Calculated properties

strontium telluride (100) covered by TmIn$_{3}$(100) | r²SCAN+rVV10 with HSE06 band edges (remark: this method failed a lab check: a barrier's change between two metals on one substrate; 4f levels left out) | n-type SBH 0.271 eV | p-type SBH 1.93 eV
trigonal PbMgTeO$_{6}$ (space group P$\bar{3}$1c) | r²SCAN+rVV10 | formation energy from the elements -1.51 eV atom⁻¹
cubic Ca$_{3}$Sc$_{2}$Ge$_{3}$O$_{12}$ (space group Ia$\bar{3}$d) | r²SCAN shifted to the HSE06 gap | long-wavelength refractive index 1.82 | optical dielectric constant 3.32 | index of refraction at 589 nm 1.85 | Abbe number (ν$_{d}$) 49 | energy at which direct absorption first reaches 1 per micrometre 5.69 eV | theoretical offset of the absorption onset above the band gap 0.19 eV
orthorhombic tantalum iridium nitride Ta$_{3}$IrN (space group Cmcm) | r²SCAN | theoretical band gap with SOC 0.00 eV
FeNi2Al4 (space group R-3m) | r²SCAN | volume-normalised absorption cross-section of a small spherical particle in water over 400–700 nm 19 μm²/μm³ | volume-normalised absorption cross-section of a small spherical particle in water over 700–1350 nm 5.1 μm²/μm³
NaCl-type SrSe, spin-unpolarized | r²SCAN | density 4.48 g/cc | cohesive energy per atom 4.54 eV atom⁻¹; vs experiment: SrSe (Fm-3m): density = 4.54 g/cm³, cohesive energy = 191 kcal/mol, or 4.14 eV per atom (298 K)
hexagonal copper chromium oxide CuCrO$_{2}$ (space group P6$_{3}$/mmc), 90° spin-spiral state | LDA+U | total magnetic moment per atom 0.00 Bohr magnetons per atom
orthorhombic intermetallic NbFeNiRh (space group Pmmm) | r²SCAN | L* 84 | redness (a*) 2 | CIELAB b* -1 | C* 2
bixbyite In2O3 (space group Ia-3), C on O's site next to interstitial H | HSE (remark: the host may rearrange around C_O–H_i(+3)) | binding energy for C$_{\mathrm{O}}^{2+}$ + H$_{\mathrm{i}}^{+}$ -> (C$_{\mathrm{O}}$–H$_{\mathrm{i}}$)$^{3+}$ (energy cost of separating the pair) 0.03 eV
hexagonal molybdenum telluride MoTe$_{2}$ (space group P$\bar{6}$m2), molybdenum self-interstitial | r²SCAN+rVV10 with HSE06 band edges | number of unpaired electrons (q = +2) 2 | number of unpaired electrons (q = +1) 1 | number of unpaired electrons (q = 0) 0.00
rhombohedral cesium thallium tin sulfide CsTl$_{3}$Sn$_{4}$S$_{6}$ (space group R3) | r²SCAN+rVV10 | formation energy from the elements -0.51 eV atom⁻¹
Ge2ON2 (space group Cmc21), N vacancy | r²SCAN with HSE06 band edges (remark: further charges may be stable) | number of unpaired electrons (q = +3) 0.00 | number of unpaired electrons (q = +1) 0.00 | number of unpaired electrons (q = 0) 1 | number of unpaired electrons (q = -1) 0.00
monoclinic Cu$_{2}$CdGeTeS$_{3}$ (space group Cm), at a temperature of 300 K | r²SCAN | median free path of the heat carriers 130 nm | median group speed of heat-conducting phonon modes 2.2 km/s | median lifetime of heat-carrying phonons 42 ps
La4Pd3Sn (space group Pmm2) | r²SCAN | B$_{0}$ 65 GPa
K3Na2SnP3 (space group Cmce), P vacancy, site 16g at 0.16 0.22 0.6, in the growth that favours it most | r²SCAN+rVV10 with HSE06 band edges (remark: further charges may be stable) | formation energy at the VBM for charge state +3 0.00 eV | formation energy at the VBM for charge state +2 -0.42 eV | formation energy at the VBM for charge state +1 -0.41 eV | formation energy at the VBM for charge state 0 1.04 eV | formation energy at the VBM for charge state -1 3.11 eV
Sc3Zn3N (space group Fd-3m) | r²SCAN | free-carrier plasma frequency 1.6 eV | Fermi-surface rms of the electron group velocity 0.20 ×10⁶ m/s | Fermi-level density of states g(E$_{F}$) summed over spin 0.41 per eV per atom | dimensionless electron–phonon coupling (EPC) strength λ 0.27 | transport electron-phonon coupling constant 0.29 | phonon energy at which the cumulative transport electron-phonon coupling reaches half its total 24 meV
orthorhombic TiPdGeSi (space group Pmn2$_{1}$) | PET-MAD-S 1.6 (machine-learned potential) | softest optical mode frequency at q = 0 (negative if unstable) 102.9 cm^-1
Ta2V3Ge (space group R-3m) | r²SCAN | unscreened plasma energy of the conduction electrons 3.27 eV | minimum unscreened ħω_p over polarizations 3.21 eV | ħω of the lowest plasmon 20.54 eV | total solar absorptance of an opaque surface 39 % | visible light transmittance of a 10 nm film 16 % | hyperbolic bandwidth 0.00 eV
lithium azide (LiN$_{3}$) (space group C2/m), (010) face, thickness t = 11.5 Å | TASK | surface electron affinity 1.01 eV
tetragonal yttrium palladium antimonide YPdSb$_{2}$ (space group P4/nmm) | GGA-PBEsol | mean density of states in a window of roughly ±0.4 eV centred on E$_{F}$ 0.546 states/eV per atom | polycrystalline shear modulus in the Voigt-Reuss-Hill approximation 31.43 GPa | isotropic Young's modulus in the Voigt–Reuss–Hill (VRH) scheme 83.01 GPa | C11 112.1 GPa | C12 52.26 GPa | C13 63.56 GPa
monoclinic rubidium yttrium neptunium telluride Rb$_{3}$YNp$_{2}$Te$_{6}$ (space group C2/m) | r²SCAN+rVV10 | Np-projected spin moment magnitude from a calculation with spin-orbit coupling 3.72 μ_B
cubic rubidium mercury palladium fluoride Rb$_{2}$HgPdF$_{6}$ (space group Fm$\bar{3}$m) | r²SCAN | splitting between the top valence band and the next same-spin band 0.76 eV
VWCuPt (space group Pmmm) | HSE | formation energy from the elements -0.05 eV atom⁻¹
orthorhombic intermetallic HoPt (space group Cmcm) | r²SCAN (remark: 4f moments left out) | total magnetic moment per atom 0.00 Bohr magnetons per atom